Computed values

Formula	Symmetry	System	Functional	Remark	Result	experiment
SnHfSrBaO₆	F4̄3m	-	r2SCAN	-	volume 14.0 Å³ per atom	-
Co₂ScSi₃	C2/m	-	r2SCAN	-	mean atoms-in-molecules (AIM) charge on Sc 1.62 e; mean atoms-in-molecules (AIM) charge on Co -0.88 e; mean atoms-in-molecules (AIM) charge on Si 0.05 e	-
TmHIBr	R3m	-	r2SCAN+rVV10	-	me* in the ab plane 1.2 m₀; me*[001] 0.55 m₀	-
InCuY₂S₄	Cmcm	free holes	HSE06+SOC	-	Seebeck coefficient α for a doping density of 1e+18/cm³ at 600 K 534 uV/K; Seebeck coefficient α for a doping density of 1e+19/cm³ at 600 K 338 uV/K; Seebeck coefficient α for a doping density of 1e+20/cm³ at 600 K 161 uV/K; Seebeck coefficient α for a doping density of 1e+21/cm³ at 600 K 83 uV/K	-
F-43m AlP(100) on F-43m GaP(100), fit 2	-	-	HSE06	-	band offset VBM(AlP) − VBM(GaP) -0.61 eV	the interface of AlP with GaP (zincblende): valence band offset = 0.55 eV (GaP's edge is the higher)
AlGaZnSc	Pmmm	-	PBEsol	-	lowest optical phonon frequency at Γ (imaginary shown as negative) 127.3 1/cm	-
titanium dibromide	P3̄m1	300 K	r2SCAN+U+rVV10	-	lattice thermal conductivity κL of an individual 100 nm crystallite along the a axis 5.9 W/(m·K); lattice contribution to the thermal conductivity along b within one grain of size 100 nm 5.9 W/(m·K); lattice thermal conductivity along the c axis within a single 100 nm grain 0.71 W/(m·K)	-
barium pentatitanate	P2₁/c	K_Ba center, under the most favorable growth conditions for the defect	r2SCAN with HSE06 band edges	-	E_form at the VBM (q = +3) -1.73 eV; E_form at the VBM (q = -1) 2.92 eV	-
W₂Ca₂N₅	C2/m	dilute Mo dopant	r2SCAN	it replaces W; with a chemical potential of -0.99 eV for the replaced atom	enthalpy of dissolution of the solute from its elemental form -0.87 eV	-
Zr₃MgN	Pm3̄m	-	r2SCAN	-	ratio of the second-largest to the largest principal plasma energy 1; fraction of incident solar radiation absorbed by a flat surface 46 %; luminous transmittance in daylight (10 nm film) 24 %; plasmonic FOM (−Re ε/Im ε) at 633 nm 0.00; reflectance at 633 nm 49 %; difference in %R between polarizations (λ = 633 nm) 0 points	-
amorphous La₂O₃	-	Ir_La center	HSE06	this method missed its lab check; a learned potential made the glass; only 2 of 4 sites gave a value	σ of the vertical level E − EV over sites, q = 0 → -1 0.25 eV	-
amorphous Hf₂₄.₁Al₁₆O₃₅.₃N₂₄.₆	-	-	r2SCAN with HSE06's shift	a learned potential made the glass	computed Tauc bandgap Eg 3.821 eV; refractive index at a wavelength of 633 nm 2.231	-